| crystal | symmetry | theory | unit cell volume (hexagonal axes) [Å³] | number of formula units Z | volume per atom [Å³] |
|---|---|---|---|---|---|
| WTe<sub>2</sub> | R3m | LDA | 220.3 | 3 | 24.48 |